Simulation summary

crystal  method  remark  result
Cr₂AlC(0001) [P6₃/mmc] on a La₂O₃(0001) [P3̄m1] substrate  r2SCAN+rVV10 with HSE06 band edges  this method failed a lab check: a barrier's change between two metals on one substrate  n-SBH 1.32 eV; p-SBH 3.96 eV
Ta(110) [Im3̄m] on a PbO(100) [Pbcm] substrate  r2SCAN+rVV10 with HSE06 band edges  this method failed a lab check: a barrier's change between two metals on one substrate  n-SBH 0.642 eV; p-SBH 2.26 eV
CdSe(0001̄) with a PtGe₂ overlayer  r2SCAN with HSE06 band edges  this method failed a lab check: a barrier's change between two contacts on one III–V crystal; this method failed a lab check: a barrier's change between two nitrides or other such compounds on Si or Ge  n-SBH 0.17 eV; p-SBH 1.24 eV
Nb₃Si₂(110) [P4/mbm] on a La₂O₃(0001) [P3̄m1] substrate  r2SCAN+rVV10 with HSE06 band edges  this method failed a lab check: a barrier's change between two metals on one substrate  n-SBH 1.19 eV; p-SBH 4.08 eV
ZrIr2 on InGaP2(110)  r2SCAN with HSE06 band edges  this method failed its lab check  n-SBH 0.56 eV; p-SBH 1.17 eV
PtSb(101̄0) [P6₃/mmc] on a La₂O₃(110) [Ia3̄] substrate  r2SCAN+rVV10 with HSE06 band edges  this method failed a lab check: a barrier's change between two metals on one substrate  n-SBH 1.84 eV; p-SBH 3.07 eV
WN(101̄2) [P6̄m2] on a CuAlO₂(101̄0) [P6₃/mmc] substrate  r2SCAN+rVV10 with HSE06 band edges  this method failed a lab check: a barrier's change between two metals on one substrate  n-SBH 1.01 eV; p-SBH 2.49 eV
TiN(100) [Fm3̄m] on a Nd₂S₃(101) [Pnma] substrate  r2SCAN+rVV10 with HSE06 band edges  this method failed a lab check: a barrier's change between two metals on one substrate; 4f levels left out  n-SBH -0.210 eV; p-SBH 1.64 eV
Pt(001)/Al-ended LiAlO₂(101) (γ-LiAlO2 structure) interface  r2SCAN+rVV10 with HSE06 band edges  -  n-SBH 4.05 eV
GaP(110) with a TiN overlayer  r2SCAN with HSE06 band edges  this method failed a lab check: a barrier's change between two contacts on one III–V crystal; this method failed a lab check: a barrier's change between two nitrides or other such compounds on Si or Ge  n-SBH 0.934 eV; p-SBH 1.30 eV
single-layer GeS in contact with Ir(110)  r2SCAN+rVV10 with HSE06 band edges  the sheet didn't stay whole; this method failed a lab check: a barrier's change between two contacts, against spectra  n-SBH 0.628 eV; p-SBH 1.771 eV
Ag(111)/ZrO₂(1̄11) (baddeleyite structure) interface  r2SCAN+rVV10 with HSE06 band edges  -  n-SBH 1.44 eV